Calculations on InNb$_{3}$Te$_{3}$ (P2$_{1}$/m) with HSE06 yield a calculated band gap with spin-orbit coupling of 0.00 eV.

Calculations on Sc$_{5}$IrIn$_{4}$ (P4/mmm) with r2SCAN yield a calculated band gap with spin-orbit coupling of 0.00 eV.

With r2SCAN+rVV10, we obtain for BaPt2BiSb (P21/m) a calculated band gap with spin-orbit coupling of 0.00 eV.

Calculations on ZrCuIn (F$\bar{4}$3m) with HSE06 yield a calculated band gap with spin-orbit coupling of 0.00 eV.

With r2SCAN, we obtain for Ce5Ir4 (Pnma) a calculated band gap with spin-orbit coupling of 0.00 eV.

With HSE06, we obtain for HfGeS (P4/nmm) a calculated band gap with spin-orbit coupling of 0.00 eV.

With HSE06, we obtain for a random mixed crystal of AgGaTe$_{0.5}$S$_{1.5}$ (I$\bar{4}$2d) a calculated band gap with spin-orbit coupling of 1.43 eV.

With r2SCAN, we obtain for SrRh2Bi2 (P21/m) a calculated band gap with spin-orbit coupling of 0.00 eV.